First-principles data

formula  method  remark  valence band offset [eV]  conduction band offset [eV]
In2PAs-on-AlGa3Sb4 stack (AlGa3Sb4 strain +0%, anion-first sequence)  Ours   (r2SCAN)  positive if it keeps its carrier in the second material  0.423  -0.655